Calculated properties

Within r²SCAN, monoclinic Pr2NiScO6 (space group P21/c) is found to have a unit-cell volume of 246.0 Å³ and a number of atoms in the cell of 20. CdCl2 (space group R-3m) was studied in r2SCAN+D3(BJ), where its unit-cell volume (hexagonal axes) equals 222.1 Å³, its number of formula units Z equals 3 and its volume per atom equals 24.68 Å³.